Computed values

[HSE06+BSE] HfZrGe2O8 (#119), +0.8% biaxial strain parallel to (100): refractive index at 589 nm with excitons = 2.083
[HSE06+BSE] rutile (TiO2): refractive index at 589 nm with excitons = 2.753 [measured: refractive index = 2.71 (rutile, at 500 nm)]
[HSE06+BSE] CdZn3S4 (#38), at the lattice parameters of MgZn3S4: refractive index at 589 nm with excitons = 2.671
[HSE06+BSE] LaInO3 (P63/mmc): refractive index at 589 nm with excitons = 2.106
[HSE06+BSE] Li2PtH6 (Fm-3m), +1% uniaxial strain along [110]: refractive index at 589 nm with excitons = 2.256
[HSE06+BSE] Tl3ClBr2 (#164): refractive index at 589 nm with excitons = 2.566
[HSE06+BSE] Sr2H2O2ClBr (P3m1): refractive index at 589 nm with excitons = 1.860